| Formula | Space group | Theory | RPA atomic volume [Å3/atom] |
|---|---|---|---|
| Ta$_{3}$Nb$_{2}$B$_{6}$ | Cmmm | the RPA on the volume (on r2SCAN's orbitals) | 10.65 |